Computed values

When Ba2HfNbTe6 (space group No. 2) is calculated with r2SCAN+rVV10, the unit-cell volume is 1357 Å³ and the number of atoms in the cell is 40.
We ran PET-MAD-S 1.6 (machine-learned potential) on Na2CdF6 (space group No. 225) and found that its unit-cell volume is 496.0 Å³ and its number of formula units Z is 4.
When B2 MgY (space group No. 221) is calculated with rSCAN, the unit-cell volume is 55.21 Å³ and the number of atoms in the cell is 2.
We ran MACE-MPA-0 (machine-learned potential) on Nb3Co4Ge4 (space group No. 71) and found that its unit-cell volume (22 atoms) is 310.8 Å³.
When CsKHfF6 (space group No. 149) is calculated with DFT (r2SCAN), the unit-cell volume (Z = 1) is 207.4 Å³.
We ran DFT (PBEsol) on Y4CoPtPd (space group P2/m) and found that its unit-cell volume is 308.4 Å³ and its number of atoms in the cell is 14.
When Cu2GaAlSeS3 (space group No. 1) is calculated with DFT (r2SCAN), the unit-cell volume is 153.6 Å³, the number of atoms in the cell is 8 and the volume per atom is 19.20 Å³.
When In3Al2P2Sb3 (space group No. 160) is calculated with DFT (PBEsol), the unit-cell volume (hexagonal axes) is 854.4 Å³ and the number of formula units Z is 3.